r2SCAN+rVV10 gives GeIBr (space group C2/m) a volume of the unit cell (12 atoms) of 394.0 Å³.
MACE-MPA-0 (machine-learned potential) predicts that CrPd<sub>5</sub>Te (space group P4/mmm) has a volume of the unit cell (Z = 1) of 120.0 Å³ and a volume per atom of 17.15 Å³.
r2SCAN gives In<sub>3</sub>Sn (space group Fm-3m) a volume of the unit cell of 430.9 Å³ and a number of formula units Z of 4.
HSE06 gives MgNiIr<sub>5</sub>CdB<sub>2</sub> (space group Cmmm) a volume of the unit cell (Z = 4) of 516.4 Å³ and a volume per atom of 12.91 Å³.
r2SCANh gives BeTe (space group F-43m) a volume of the unit cell (8 atoms) of 180.6 Å³.
r2SCAN+U gives LiCr<sub>2</sub>AsO<sub>6</sub> (space group R3) a volume of the unit cell (hexagonal axes, 30 atoms) of 278.7 Å³.
PBEsol predicts that BaSrHf₂O₆ (space group No. 225) has a volume of the unit cell (40 atoms) of 562.0 Å³.
r2SCAN predicts that NiInF6 (space group R-3) has a volume of the unit cell (hexagonal axes, 24 atoms) of 307.7 Å³.
PET-OMAD-S (machine-learned potential) gives AuCu<sub>2</sub> (space group Immm) a volume of the unit cell (Z = 2) of 79.73 Å³.
r2SCAN gives potassium hexafluorostannate (space group P-3m1) a volume of the unit cell (9 atoms) of 136.6 Å³.
r2SCAN gives Rh<sub>4</sub>CuGa<sub>5</sub> (space group P4/mmm) a volume of the unit cell of 134.7 Å³ and a number of atoms in the cell of 10.
PET-OMat-S (machine-learned potential) gives α-titanium a volume of the unit cell (2 atoms) of 34.65 Å³.
PBE+D3(BJ) predicts that tetragonal tin monophosphide has a volume of the unit cell (Z = 2) of 88.88 Å³.
PBEsol gives NbSi<sub>4</sub>C<sub>5</sub> (space group I-4) a volume of the unit cell of 221.4 Å³ and a number of formula units Z of 2.
PET-OMat-S (machine-learned potential) predicts that Os<sub>4</sub>Al (space group I4/m) has a volume of the unit cell of 143.7 Å³ and a number of atoms in the cell of 10.
optB88-vdW gives ZrSSe (space group P3m1) a volume of the unit cell of 73.35 Å³ and a number of atoms in the cell of 3.
PET-OMAD-S (machine-learned potential) gives BInN<sub>2</sub> (space group I-42d) a volume of the unit cell of 152.8 Å³ and a number of formula units Z of 4.
HSE06 predicts that BeZn<sub>4</sub>S<sub>3</sub>Se<sub>2</sub> (space group R3m) has a volume of the unit cell (hexagonal axes, 30 atoms) of 602.2 Å³.
r2SCAN+rVV10 predicts that tantalum nitride (space group P6<sub>3</sub>mc) has a volume of the unit cell (4 atoms) of 51.75 Å³.
PBEsol predicts that BST50 (space group R3m) has a volume of the unit cell (hexagonal axes) of 369.8 Å³ and a number of atoms in the cell of 30.
r2SCAN gives La<sub>2</sub>Pd<sub>3</sub>CuAl<sub>4</sub> (space group P-4m2) a volume of the unit cell (Z = 1) of 195.1 Å³.
PBEsol gives InGa<sub>2</sub>Al<sub>3</sub>As<sub>6</sub> (space group Pm) a volume of the unit cell (Z = 1) of 283.6 Å³ and a volume per atom of 23.64 Å³.
vdW-DF3-opt2 predicts that calcium carbide (space group I4/mmm) has a volume of the unit cell (Z = 2) of 93.12 Å³.
r2SCAN gives Ti<sub>6</sub>PbBi (space group F4<sub>1</sub>32) a volume of the unit cell (64 atoms) of 1202 Å³.
PBEsol gives Pd<sub>2</sub>AgSb (space group Fm-3m) a volume of the unit cell of 266.7 Å³ and a number of formula units Z of 4.
r2SCAN predicts that Co<sub>5</sub>Al<sub>4</sub>Si (space group P4/mmm) has a volume of the unit cell (Z = 1) of 111.3 Å³ and a volume per atom of 11.13 Å³.
r2SCAN+rVV10 predicts that SbSe<sub>2</sub> (space group C2/m) has a volume of the unit cell (24 atoms) of 658.6 Å³ and a volume per atom of 27.44 Å³.
PBEsol predicts that aluminum phosphate (space group I-4) has a volume of the unit cell of 189.2 Å³ and a number of formula units Z of 2.
r2SCAN predicts that Ba<sub>2</sub>La<sub>2</sub>Se<sub>5</sub> (space group Cmce) has a volume of the unit cell of 1106 Å³ and a number of formula units Z of 4.
r2SCAN+SOC predicts that BaPdP (space group I41md) has a volume of the unit cell of 288.9 Å³ and a number of atoms in the cell of 12.
LDA predicts that Cs<sub>3</sub>TaO<sub>8</sub> (space group I-42m) has a volume of the unit cell of 412.9 Å³ and a number of formula units Z of 2.
PBE gives SrRu<sub>2</sub>As<sub>2</sub> (space group I4/mmm) a volume of the unit cell of 200.9 Å³ and a number of formula units Z of 2.